{"compound": "Ca7 Mn7 O22 Sr1 Ti1", "space_group": "No. 8", "method": "HSE06", "computed gap of one spin [eV]": 2.77}
{"compound": "Cs2 O12 Pa1 Pt3", "space_group": "No. 166", "method": "HSE06", "computed gap of one spin [eV]": 3.32}
{"compound": "Al2 La3 Ni1 O9", "space_group": "No. 150", "method": "HSE06", "computed gap of one spin [eV]": 4.05}
{"compound": "As2 Cu1 K1 Mn1", "space_group": "No. 119", "method": "HSE06", "computed gap of one spin [eV]": 1.83}
{"compound": "Rb6ZrF12", "space_group": "R-3", "method": "HSE06", "computed gap of one spin [eV]": 8.49}
{"compound": "Pd1 Se8 V4", "space_group": "No. 216", "method": "HSE06", "computed gap of one spin [eV]": 0.83}
{"compound": "Cd3 F12 Li1 Rb4", "space_group": "No. 229", "method": "HSE06", "computed gap of one spin [eV]": 6.37}
{"compound": "Fr2 I6 Mn1", "space_group": "No. 225", "method": "HSE06", "computed gap of one spin [eV]": 3.38}